Simulation summary

r2SCAN+rVV10 with HSE06 band edges run on orthorhombic YGe3(001) on top of B1 MgO(100) (remark: this method failed a lab check: a barrier's change between two metals on one substrate) finished: n-type Schottky barrier height = 3.33 eV, p-type Schottky barrier height = 3.37 eV
r2SCAN meta-GGA run on MgRhAuZn (Pmmm) finished: N(EF) = 0.23 per eV per atom
PBEsol+DMFT at 600 K run on MnTaN (manganese tantalum nitride) (P4/nmm, #129) finished: magnetic-ion contribution to the states at the poorer edge of the DMFT gap (0 if there is no gap or a wide band sets it) = 0.00 %
r2SCAN meta-GGA run on Sr3O2 (strontium oxide) (P4/nmm, #129) (remark: the magnetic order is undecided) finished: maximum local magnetic moment = 0.10 μ_B, μ_0M_s = 0.01 T, abs(P(EF)) = 37 %
Stillinger-Weber (force field) run on ordered ZnS0.5Se0.5 (P3m1, #156), at 4 GPa finished: V/N = 21 Å3/atom
r2SCAN meta-GGA run on Sr3Au2In3 (Cmcm) finished: absorptive part of the interband relative permittivity at 0.5 eV = 73, absorptive part of the interband relative permittivity at 0.75 eV = 46, absorptive part of the interband relative permittivity at 1 eV = 29, absorptive part of the interband relative permittivity at 1.25 eV = 18, absorptive part of the interband relative permittivity at 1.5 eV = 15, absorptive part of the interband relative permittivity at 2 eV = 15
r2SCAN+rVV10 run on rhombohedral Al2O3(01-12) on top of orthorhombic Ca2Si(001) finished: work of separation W_sep = 1.14 J/m2, shortest interfacial contact distance = 2.32 Å, interface dipole potential = 0.372 eV
r2SCAN meta-GGA run on YTiAs2 (yttrium titanium arsenide) (R-3m, #166) finished: unscreened plasma frequency = 2.52 eV, vF,rms = 3.71 ×10⁵ m/s, ρ0λ product = 29.8 ×10⁻¹⁶ Ω m², plasma frequency along the direction where it is lowest = 2.39 eV, ωp,max = 2.58 eV, resistivity × MFP along the best axis = 28.3 ×10⁻¹⁶ Ω m²
HSE06 hybrid DFT run on wurtz-kesterite Li2ZnSnSe4 finished: high-frequency relative permittivity = 5.19, refractive index = 2.28, birefringence = 0.055, below-bandgap Fresnel reflectance = 0.152, electronic polarisability = 27.7 Å³ per formula unit
r2SCAN meta-GGA run on Ba2Cu5Al5 (Amm2) finished: V/N = 19 Å3/atom
r2SCAN meta-GGA run on Sc2HfCo4Ge2Si2 (Immm) finished: formation energy per atom = -0.7 eV atom⁻¹
r2SCAN with HSE06 band edges run on Al4SnO7 (Pmn21), F on O's site, site 4b at 0.15 0.2 0.66 finished: ZPL position for hole capture by a center of charge 0 = 3.68 eV, Franck–Condon relaxation energy on hole trapping by the 0 charge state = 1.60 eV, avg. phonon energy (h⁺ capture at q = 0) = 46 meV, S (Huang–Rhys, lower bound) for h⁺ capture at q = 0 = 35.2, classical barrier height Eb for nonradiative h⁺ capture at q = 0 = 0.68 eV, PL peak position for radiative hole capture by the 0 charge state = 2.08 eV
r2SCAN meta-GGA run on Sr2IrZn3Ge4 (P-4m2) finished: partial DOS of Sr 4d states at EF per eV and Sr atom = 0.38, partial DOS of Ir 5d states at EF per eV and Ir atom = 1.06, partial DOS of Zn 3d states at EF per eV and Zn atom = 0.017, partial DOS of Ge 4s states at EF per eV and Ge atom = 0.066, partial DOS of Ge 4p states at EF per eV and Ge atom = 0.42
DD-RSH-CAM run on CaSnCl4 (calcium tin chloride) (C2/m, #12), on the lattice of CaSnBr4 finished: computed direct band gap = 5.435 eV
vdW-DF2 run on La2Ru2GeSi (P4mm) finished: average DOS within approximately ±0.2 eV of the Fermi level = 0.740 states/eV per atom
r2SCAN meta-GGA run on sanmartinite (ZnWO4) finished: specific heat (300 K) = 0.362 J/g·K